compound, symmetry, theory, result
gamma-Ni31Si12, -, rev-vdW-DF2, unit cell volume 467.8 Å³; number of formula units Z 1
NbAu2, #63, MACE-MPA-0 (machine-learned potential), unit cell volume 211.8 Å³; number of atoms in the cell 12; volume per atom 17.65 Å³
SrAg2SiSe4, I222, r2SCAN+rVV10, unit cell volume 393.1 Å³; number of formula units Z 2
Mg2CrTa2O8, #2, r2SCAN+U, unit cell volume 296.1 Å³; number of atoms in the cell 26; volume per atom 11.39 Å³
NbMoN2, #164, AM05, unit cell volume 40.69 Å³; number of atoms in the cell 4
Al2PAs, P3m1, PBE+D4, unit cell volume 86.21 Å³; number of atoms in the cell 4
Ta3GaC2, P63/mmc, r2SCANh, unit cell volume 156.6 Å³; number of atoms in the cell 12
Mg5Pt2AgIn2, P4/mbm, DFT (r2SCAN), unit cell volume (Z = 2) 392.0 Å³; volume per atom 19.60 Å³
Sc2MnB6, #55, DFT (r2SCAN), unit cell volume (36 atoms) 328.7 Å³
In3Al3As2N3Sb, #8, DFT (r2SCAN), unit cell volume (24 atoms) 461.8 Å³
PtAg5, P-62m, EAM (force field), unit cell volume 98.01 Å³; number of formula units Z 1
NiAs-type PtBi, P63/mmc, DFT (PBEsol), unit cell volume 90.49 Å³; number of formula units Z 2; volume per atom 22.62 Å³